Calculated properties

| crystal | symmetry | system | theory | remark | Im(ñ) at 589 nm |
|---|---|---|---|---|---|
| Ag1 S3 Sn1 Tl1 | Cmcm, #63 | +1.6% equibiaxial strain in (001) | HSEsol | doubtful | 0.567 |